HSE06+D3 predicts that tetragonal Bi₂OS₂ in P4/nmm (biaxially strained by +1% in the (001) plane) has a softest optical mode frequency at q = 0 (negative if unstable) of -59.57 cm-1.